DFT results

Formula	Space group	Theory	Result
Sn4Au3IrSr2	P-4m2, tetragonal	r2SCAN	energy above hull 72 meV/atom; cohesive energy 3.93 eV/atom; states at Fermi level 0.49 per eV per atom; unenhanced Sommerfeld coefficient 11.5 mJ/(mol K²); density 9.73 g/cm³; formation energy with spin-orbit coupling -0.532 eV/atom
Ag4Cu3	I4/mmm, tetragonal	r2SCAN	energy above hull 52 meV/atom; cohesive energy 3.26 eV/atom; states at Fermi level 0.28 per eV per atom; unenhanced Sommerfeld coefficient 4.62 mJ/(mol K²); density 9.98 g/cm³
PdAu5Zn4	P4/mmm	r2SCAN	energy above hull 56 meV/atom; cohesive energy 2.93 eV/atom; states at Fermi level 0.28 per eV per atom; unenhanced Sommerfeld coefficient 6.5 mJ/(mol K²); density 14.31 g/cm³; formation energy with spin-orbit coupling -0.222 eV/atom
Ca2C2I	P-1, triclinic	r2SCAN	energy above hull 37 meV/atom; cohesive energy 4.84 eV/atom; states at Fermi level 0.24 per eV per atom; unenhanced Sommerfeld coefficient 2.85 mJ/(mol K²); density 3.39 g/cm³; formation energy with spin-orbit coupling -0.703 eV/atom
Cu2Pd3Y	P6/mmm, hexagonal	r2SCAN	energy above hull 126 meV/atom; cohesive energy 4.50 eV/atom; states at Fermi level 0.46 per eV per atom; unenhanced Sommerfeld coefficient 6.48 mJ/(mol K²); density 8.96 g/cm³
Ir2YbSr7O12	R32, rhombohedral	r2SCAN	energy above hull 8 meV/atom; cohesive energy 5.45 eV/atom; states at Fermi level 0.39 per eV per atom; unenhanced Sommerfeld coefficient 20.0 mJ/(mol K²); density 7.10 g/cm³; formation energy with spin-orbit coupling -2.601 eV/atom
Rh4CoFe	P4/mmm, tetragonal	r2SCAN	energy above hull 74 meV/atom; cohesive energy 5.21 eV/atom; states at Fermi level 1.13 per eV per atom; unenhanced Sommerfeld coefficient 15.96 mJ/(mol K²); density 11.08 g/cm³
GaHf3N	Cmcm, orthorhombic	r2SCAN	energy above hull 0.0 meV/atom; cohesive energy 6.47 eV/atom; states at Fermi level 0.47 per eV per atom; unenhanced Sommerfeld coefficient 5.55 mJ/(mol K²); density 12.6 g/cm³; formation energy with spin-orbit coupling -1.132 eV/atom